With r2SCAN, we obtain for an Ag_Pd^{0} center in Ag2 In4 La1 Pd1 (R-3m, No. 166) (32-atom cell) a density of states within about 0.4 eV of the Fermi level of 0.384 states/eV per atom. Calculations on N2 O1 Zr2 (I4/mmm, No. 139) with HSE06 yield a volume of 18 Å³/atom.